- PGaSO6 (P312): DFT (PBEsol) average volume per atom 9 A^3/atom
- Cs3AlTi2O7 (C2/c): r2SCAN meta-GGA energy separation ΔE to the next valence band 0.00 eV